Computed values

Crystal, Space group, Case, Theory, Remark, Result, experimental value
LiSi2B, P42/nmc, at 600 K, r2SCAN meta-GGA, -, phonon thermal conductivity (κ_ph) 6.5 W m-1 K-1; κ_L (isotopically pure) 6.6 W m-1 K-1; κ_L at 100 nm grain size 5.0 W m-1 K-1; thermal diffusivity α (lattice only) 2.2 mm²/s; ρc_v 2.96 MJ/(m³ K); anharmonic phonon line width in % of frequency (heat-capacity-weighted average) 2.3, -
trigonal Pt2AgSe3, P-3m1, -, r2SCAN+rVV10, -, incompressibility 72 GPa, -
trigonal Hg5Mg3S6Se2, P3m1, -, r2SCAN meta-GGA, -, lowest Γ-point phonon frequency excluding acoustic modes (imaginary reported as negative) 13.75 cm⁻¹, -
trigonal Cu2YLaO4, P-3m1, conduction-band electrons, HSE06 + SOC, -, "Seebeck coefficient (1e+18 cm⁻³ doping, 300 K) -586 μV/K; Seebeck coefficient (1e+19 cm⁻³ doping, 300 K) -389 μV/K; Seebeck coefficient (1e+20 cm⁻³ doping, 300 K) -200 μV/K; Seebeck coefficient (1e+21 cm⁻³ doping, 300 K) -63 μV/K", -
Sc3SnN2, P63/mmc, -, r2SCAN meta-GGA, -, shear elastic modulus 99.1 GPa; tensile modulus 240 GPa; Poisson ratio 0.21; density ρ 5.20 g/cc; bulk modulus under hydrostatic loading 138 GPa; universal anisotropy 0.04, -
SrIrPdIn2, P4/nmm, -, r2SCAN meta-GGA, -, width of the photon-energy range with hyperbolic dispersion 0.00 eV; absorptive part ε_2 of the interband dielectric function averaged from 800 to 2500 nm 36, -
Al3NPAs, Imm2, "+1% uniaxial strain along [010], other dimensions held", HSE06 hybrid DFT, -, "calculated direct gap E_g,dir 1.190 eV", -
triclinic SnTlSe3, P-1, -, r2SCAN+rVV10, -, selenium 4p occupation number per atom 4.4; DOS-weighted average of E − E_VBM over occupied Se 4p states -2.32 eV, -
MgMnH6, P312, -, DFT (PBEsol), not the ground state, average volume per atom 8.0 Å3/atom, -
tetragonal Al5CoHf, P4/mmm, "neutral cobalt-on-aluminum antisite (12-fold site), 28-atom cell", r2SCAN meta-GGA, -, mean radial displacement of the defect's first coordination shell (positive outward) -0.074 Å; displacement d_max of the most displaced host atom 0.144 Å, -
monoclinic ScCoRbCl6, C2, -, r2SCAN+U+rVV10, -, magnetization M 0.33 Bohr magnetons per atom, -
trigonal B2Al4N5As, P3m1, -, r2SCAN meta-GGA, -, lowest Γ-point phonon frequency excluding acoustic modes (imaginary reported as negative) 48.52 cm⁻¹, -
tetragonal Ni2HfSi2, I4/mmm, +1% uniaxial strain along [001], r2SCAN meta-GGA, -, ρ(300 K) 12.1 uOhm cm, -
WO3, Im-3, -, HSE06 hybrid DFT, -, clamped-ion dielectric permittivity ε(∞) 6.97; real part of the refractive index 2.64; optical anisotropy Δn 0.000; reflectance R (hν < E_g) 0.203; electronic dipole polarizability 8.30 Å³ per formula unit, "WO3 (P21/c): electronic permittivity 5 (300 K), refractive index 2.5 (single crystal, 298 K, mean of principal indices, modified Chaulnes method), size of the birefringence 0.42 (single crystal, 298 K, maximum birefringence, modified Chaulnes method)"
YIrSn2, Cmcm, -, r2SCAN meta-GGA, -, shear elastic modulus 36.6 GPa; tensile modulus 98.5 GPa; Poisson ratio 0.35; density ρ 9.85 g/cc; bulk modulus under hydrostatic loading 104 GPa; universal anisotropy 1.4, -
tetragonal PdNb4Ta4, I4/mmm, -, r2SCAN meta-GGA, -, tantalum 5d occupation number per atom 3.9; E_F-referenced center of mass of the occupied Ta 5d partial DOS -2.01 eV; niobium 4d occupation number per atom 4.3; E_F-referenced center of mass of the occupied Nb 4d partial DOS -1.76 eV; palladium 4d occupation number per atom 9.1; E_F-referenced center of mass of the occupied Pd 4d partial DOS -4.15 eV, -